First-principles data

formula & space group & case & functional & remark & result \\
\hline
YPd2Al2 & I4/mmm & - & r2SCAN meta-GGA & - & plasma frequency 6.31 eV; rms Fermi velocity 7.27 ×10⁵ m/s; resistivity times mean free path 9.31 ×10⁻¹⁶ Ω m²; lowest plasma frequency 4.78 eV; highest plasma frequency 6.95 eV; resistivity times mean free path along best axis 7.53 ×10⁻¹⁶ Ω m² \\
Nb-Ta-Mo compound NbTa4Mo & #156 & - & DFT (PBEsol) & - & elastic constant C33 292.2 GPa; elastic constant C44 74.45 GPa; Drude plasma energy (mean over directions) 6.633 eV; Drude plasma energy (in the basal plane) 6.567 eV; Drude plasma energy (along c) 6.764 eV; resistivity times mean free path, ρλ (mean over directions) 6.316 10⁻¹⁶ Ω m² \\
La-Pd-Ga compound La2PdGa7 & #115 & - & r2SCAN meta-GGA & - & states at the Fermi level per eV per atom of its element (La 5d) 0.56; states at the Fermi level per eV per atom of its element (La 4f) 0.12; states at the Fermi level per eV per atom of its element (Pd 4d) 0.24; states at the Fermi level per eV per atom of its element (Ga 4s) 0.050; states at the Fermi level per eV per atom of its element (Ga 4p) 0.22 \\
lithium silver palladium fluoride LiAgPd2F6 & #146 & - & r2SCAN meta-GGA & - & nearest neighbours (Li–F) 2.03 Å; nearest neighbours (Pd–F) 2.15 Å; nearest neighbours (Ag–F) 2.31 Å \\
La-Pd-Zn-Al compound La2Pd4ZnAl3 & #115 & - & r2SCAN meta-GGA & - & mean Bader charge (La) 1.57 e; mean Bader charge (Pd) -1.85 e; mean Bader charge (Zn) 0.10 e; mean Bader charge (Al) 1.39 e \\
nickel rhodium germanide Ni3RhGe4 & #6 & - & r2SCAN meta-GGA & - & electrons per atom (filled shells, Ni 3d) 8.9; band centre from the Fermi level (filled shells, Ni 3d) -2.38 eV; electrons per atom (filled shells, Rh 4d) 8.4; band centre from the Fermi level (filled shells, Rh 4d) -3.16 eV; electrons per atom (filled shells, Ge 4s) 1.5; band centre from the Fermi level (filled shells, Ge 4s) -9.11 eV \\
lanthanum indium sulfide La3InS & #221 & - & M06-SX & - & calculated band gap 0.00 eV \\
LiCuCl4 & P21/c & - & r²SCAN+rVV10 & - & energy above hull 43 meV/atom; cohesive energy 2.94 eV/atom; density 2.89 g/cm³ \\
palladium nickel fluoride Pd2NiF8 & #12 & - & SOGGA & not the ground state; doubtful & magnetic moment 0.19 μB per atom \\
Ti6Mn3Al2Tl & Cmmm & - & HSE06 hybrid DFT & - & lowest optical phonon at the zone centre (negative if imaginary) 99.41 cm⁻¹ \\
NaIn3P2Te2 & P-4m2 & -1% biaxial strain in the (001) plane & r2SCAN meta-GGA & - & lowest optical phonon at the zone centre (negative if imaginary) 24.23 cm⁻¹ \\
Ta4GeB & #124 & - & r2SCAN meta-GGA & - & interband ε2 (0.5 eV) 43; interband ε2 (0.75 eV) 36; interband ε2 (1 eV) 33; interband ε2 (1.25 eV) 26; interband ε2 (1.5 eV) 25; interband ε2 (2 eV) 24 \\